Calculated properties

We ran r²SCAN on KVO$_{2}$(OH)$_{2}$ (space group P2$_{1}$, no. 4) and found that its net magnetic moment μ is 0.00 μB per atom.